{"compound": "CsAgTe", "space_group": "P-6m2", "method": "r²SCAN + spin-orbit coupling", "spin splitting of the valence band [meV]": 0.00, "conduction-band spin splitting Δc [meV]": 0.00}
{"compound": "Rb2Cd3O4", "space_group": "C2/c", "method": "r²SCAN + spin-orbit coupling", "spin splitting of the valence band [meV]": 0.00, "spin-splitting coefficient αVB [eV Å]": 0.00, "conduction-band spin splitting Δc [meV]": 0.00, "spin-splitting coefficient α for conduction electrons [eV Å]": 0.00}
{"compound": "monoclinic LiYO2", "space_group": "P21/c", "method": "r²SCAN + spin-orbit coupling", "spin splitting of the valence band [meV]": 0.00, "spin-splitting coefficient αVB [eV Å]": 0.00, "conduction-band spin splitting Δc [meV]": 0.00, "spin-splitting coefficient α for conduction electrons [eV Å]": 0.00}
{"compound": "smithsonite (zinc carbonate)", "space_group": "R-3c", "method": "r²SCAN + spin-orbit coupling", "spin splitting of the valence band [meV]": 0.00, "spin-splitting coefficient αVB [eV Å]": 0.00, "conduction-band spin splitting Δc [meV]": 0.00, "spin-splitting coefficient α for conduction electrons [eV Å]": 0.00}
{"compound": "KAcTeSe", "space_group": "R3m", "method": "r²SCAN + spin-orbit coupling", "spin splitting of the valence band [meV]": 0.00, "conduction-band spin splitting Δc [meV]": 1, "spin-splitting coefficient α for conduction electrons [eV Å]": 0.05}
{"compound": "Tl3NbO4", "space_group": "Imm2", "method": "r²SCAN + spin-orbit coupling", "spin splitting of the valence band [meV]": 0.00, "spin-splitting coefficient αVB [eV Å]": 0.06, "conduction-band spin splitting Δc [meV]": 60}
{"compound": "NaBa3TaS6", "space_group": "R-3c", "method": "r²SCAN + spin-orbit coupling", "spin splitting of the valence band [meV]": 0.00, "spin-splitting coefficient αVB [eV Å]": 0.00, "conduction-band spin splitting Δc [meV]": 0.00, "spin-splitting coefficient α for conduction electrons [eV Å]": 0.00}
{"compound": "K3PdH3", "space_group": "P42/mnm", "method": "r²SCAN + spin-orbit coupling", "spin splitting of the valence band [meV]": 0.00, "spin-splitting coefficient αVB [eV Å]": 0.00, "conduction-band spin splitting Δc [meV]": 0.00, "spin-splitting coefficient α for conduction electrons [eV Å]": 0.00}
{"compound": "Sr3SnBr4F4", "space_group": "P4mm", "method": "r²SCAN + spin-orbit coupling", "spin splitting of the valence band [meV]": 18, "spin-splitting coefficient αVB [eV Å]": 0.28, "conduction-band spin splitting Δc [meV]": 7, "spin-splitting coefficient α for conduction electrons [eV Å]": 0.16}
{"compound": "RbCuPtCl6", "space_group": "P312", "method": "r²SCAN + spin-orbit coupling", "spin splitting of the valence band [meV]": 7, "conduction-band spin splitting Δc [meV]": 21}
{"compound": "C8H10CdCl2N4", "space_group": "Pc", "method": "r²SCAN + spin-orbit coupling", "spin splitting of the valence band [meV]": 0.00, "conduction-band spin splitting Δc [meV]": 0.00}
{"compound": "PtP4F12", "space_group": "I-43m", "method": "r²SCAN + spin-orbit coupling", "spin splitting of the valence band [meV]": 2, "conduction-band spin splitting Δc [meV]": 0.00}
{"compound": "Ca3Zr3WN8", "space_group": "R-3m", "method": "r²SCAN + spin-orbit coupling", "spin splitting of the valence band [meV]": 0.00, "spin-splitting coefficient αVB [eV Å]": 0.00, "conduction-band spin splitting Δc [meV]": 0.00, "spin-splitting coefficient α for conduction electrons [eV Å]": 0.00}
{"compound": "AgTeF5", "space_group": "Pnma", "method": "r²SCAN + spin-orbit coupling", "spin splitting of the valence band [meV]": 0.00, "spin-splitting coefficient αVB [eV Å]": 0.00, "conduction-band spin splitting Δc [meV]": 0.00, "spin-splitting coefficient α for conduction electrons [eV Å]": 0.00}
{"compound": "C6H6Li2O6", "space_group": "C2/m", "method": "r²SCAN + spin-orbit coupling", "spin splitting of the valence band [meV]": 0.00, "spin-splitting coefficient αVB [eV Å]": 0.00, "conduction-band spin splitting Δc [meV]": 0.00, "spin-splitting coefficient α for conduction electrons [eV Å]": 0.00}
{"compound": "TlIn2Br3", "space_group": "P21/m", "method": "r²SCAN + spin-orbit coupling", "spin splitting of the valence band [meV]": 0.00, "spin-splitting coefficient αVB [eV Å]": 0.00, "conduction-band spin splitting Δc [meV]": 0.00, "spin-splitting coefficient α for conduction electrons [eV Å]": 0.00}
{"compound": "Rb3K3MgBr8", "space_group": "R-3m", "method": "r²SCAN + spin-orbit coupling", "spin splitting of the valence band [meV]": 0.00, "spin-splitting coefficient αVB [eV Å]": 0.00, "conduction-band spin splitting Δc [meV]": 0.00, "spin-splitting coefficient α for conduction electrons [eV Å]": 0.00}
{"compound": "HTeO3", "space_group": "Pna21", "method": "r²SCAN + spin-orbit coupling", "spin splitting of the valence band [meV]": 0.00, "conduction-band spin splitting Δc [meV]": 20}
{"compound": "TlAgBaCl6", "space_group": "P312", "method": "r²SCAN + spin-orbit coupling", "spin splitting of the valence band [meV]": 7, "conduction-band spin splitting Δc [meV]": 0.00}
{"compound": "KBeGaCl4", "space_group": "P21/m", "method": "r²SCAN + spin-orbit coupling", "spin splitting of the valence band [meV]": 0.00, "spin-splitting coefficient αVB [eV Å]": 0.00, "conduction-band spin splitting Δc [meV]": 0.00, "spin-splitting coefficient α for conduction electrons [eV Å]": 0.00}
{"compound": "Rb3Tl3GeO8", "space_group": "R-3m", "method": "r²SCAN + spin-orbit coupling", "spin splitting of the valence band [meV]": 0.00, "spin-splitting coefficient αVB [eV Å]": 0.00, "conduction-band spin splitting Δc [meV]": 0.00, "spin-splitting coefficient α for conduction electrons [eV Å]": 0.00}
{"compound": "barium chromate", "space_group": "Pnma", "method": "r²SCAN + spin-orbit coupling", "spin splitting of the valence band [meV]": 0.00, "spin-splitting coefficient αVB [eV Å]": 0.00, "conduction-band spin splitting Δc [meV]": 0.00, "spin-splitting coefficient α for conduction electrons [eV Å]": 0.00}
{"compound": "C9H14Br2N4", "space_group": "P21/m", "method": "r²SCAN + spin-orbit coupling", "spin splitting of the valence band [meV]": 0.00, "spin-splitting coefficient αVB [eV Å]": 0.00, "conduction-band spin splitting Δc [meV]": 0.00, "spin-splitting coefficient α for conduction electrons [eV Å]": 0.00}
{"compound": "CsKSnO3", "space_group": "Cmcm", "method": "r²SCAN + spin-orbit coupling", "spin splitting of the valence band [meV]": 0.00, "spin-splitting coefficient αVB [eV Å]": 0.00, "conduction-band spin splitting Δc [meV]": 0.00, "spin-splitting coefficient α for conduction electrons [eV Å]": 0.00}